Calculated properties

Task: estimate the r²SCAN result for Mg$_3$InN (Pm$\bar{3}$m).
Answer: resistivity at 300 K of a square wire 8 nm wide in r2SCAN, with any correction for spin-orbit coupling 27.8 μΩ cm, Drude lifetime of the electrons at 300 K in r2SCAN, with any correction for spin-orbit coupling 16.3 fs, phonon-limited resistivity at 77 K by Ziman's formula in r2SCAN, with any correction for spin-orbit coupling 1.45 μΩ cm, plasma energy in r2SCAN, with any correction for spin-orbit coupling 5.01 eV, rise of the phonon-limited resistivity with temperature at 300 K in r2SCAN, with any correction for spin-orbit coupling 0.397 % per K and ratio of the highest to the lowest resistivity by direction in r2SCAN, with any correction for spin-orbit coupling 1.00

Q: What does r2SCAN+rVV10 give for NaI(110) [Fm$\bar{3}$m] on Zn$_2$SnO$_4$(100) [Imma] [spinel (110)]?
A: The work of separation is 1.03 J/m², the shortest distance across is 2.29 Å and the interface dipole is -0.293 eV.